First-principles data

Zn4MnHf5 (P4/mmm, no. 123) was studied in r²SCAN, where its volume of the unit cell equals 172.6 Å³, its number of atoms in the cell equals 10 and its volume per atom equals 17.26 Å³.

Co6VGe (P4/mmm, no. 123) was studied in PET-OMat-S (machine-learned potential), where its unit cell volume (Z = 1) equals 89.60 Å³.